Computed values

Formula, Symmetry, Theory, Result
Zr3HfSb4, "R3, No. 146", r2SCAN, number of 5d electrons per hafnium atom in filled states 3.2; centroid of the occupied Hf 5d PDOS (EF = 0) -2.21 eV; number of 4d electrons per zirconium atom in filled states 3.2; centroid of the occupied Zr 4d PDOS (EF = 0) -2.07 eV; number of 5s electrons per antimony atom in filled states 1.5; centroid of the occupied Sb 5s PDOS (EF = 0) -9.89 eV
MgLa3, "P4/mmm, No. 123", r2SCAN, number of 5d electrons per lanthanum atom in filled states 2.5; centroid of the occupied La 5d PDOS (EF = 0) -0.86 eV; number of 4f electrons per lanthanum atom in filled states 0.1; centroid of the occupied La 4f PDOS (EF = 0) -0.53 eV
Ga2Cu3Ba, "Cmcm, No. 63", r2SCAN, number of 5p electrons per barium atom in filled states 6.0; centroid of the occupied Ba 5p PDOS (EF = 0) -13.76 eV; number of 3d electrons per copper atom in filled states 9.7; centroid of the occupied Cu 3d PDOS (EF = 0) -3.17 eV; number of 4s electrons per gallium atom in filled states 1.3; centroid of the occupied Ga 4s PDOS (EF = 0) -6.84 eV
ScPS, "Pnma, No. 62", r2SCAN, number of 3d electrons per scandium atom in filled states 1.8; number of 3p electrons per phosphorus atom in filled states 3.5; number of 3p electrons per sulfur atom in filled states 4.7; centroid of the occupied S 3p PDOS (EF = 0) -3.47 eV